[r2SCAN+SOC] TaO(AsO4) [#62]: spin splitting of the valence band = 0.00 meV, valence-band spin-splitting coefficient α = 0.00 eV Å, energy separation of the spin-split conduction bands = 0.00 meV, SOC-induced spin-splitting parameter α (conduction band) = 0.00 eV Å
[r2SCAN] Ce2NiCrS5 [#36]: volume magnetization μ0M = 0.26 T, Fermi-level spin polarization = 100 %
[r2SCAN with HSE06 band edges] chalcopyrite CdSiP2, missing Si atom (v(Si)): zero-phonon energy for electron capture at a centre of charge +2 = 1.36 eV, relaxation energy for electron capture in charge state +2 = 0.47 eV, mean phonon energy of the q → q − 1 electron-capture transition with q = +2 = 22 meV, lower bound to the Huang-Rhys S factor for electron capture at a centre in charge state +2 = 21.3, classical nonradiative multiphonon (NMP) barrier for electron capture in charge state +2 = 0.43 eV, photoluminescence peak energy for radiative recombination of a conduction-band electron with the defect in charge state +2 = 0.90 eV
[r2SCAN+rVV10] C19H14FeNO3Re [P-1]: abs(CQ) for Re = 490 MHz, highest nuclear quadrupole resonance frequency of rhenium = 144 MHz, electric field gradient Vzz at Fe = 11.8 ×10²¹ V/m², asymmetry parameter of the electric field gradient at Fe = 0.11
[r2SCAN] Ca3In4Sn [Cmcm]: compression modulus = 42 GPa
[r2SCAN] Zr4InC2As [#187]: zirconium 4d occupation number per atom = 2.9, indium 5s occupation number per atom = 1.2, In 5s-band center vs. EF (occupied states) = -5.11 eV, indium 5p occupation number per atom = 2.2, In 5p-band center vs. EF (occupied states) = -2.03 eV, carbon 2p occupation number per atom = 3.3
[r2SCAN+DMFT at 600 K with a fixed double counting] Sm2Mn2Co15 [#166], double counting: fixed, bands: r2scan, kelvin: 600 (remark: 4f levels left out): magnetic-ion PDOS normalized to the total DOS at the poorer DMFT gap edge (0 when the gap is absent or determined by a wide band) = 0.00 %
[r2SCAN with the coupling to phonons] LaZn5 [#191]: electronic heat capacity coefficient calculated with r2SCAN, after any correction for spin-orbit interaction = 7.92 mJ/(mol K²)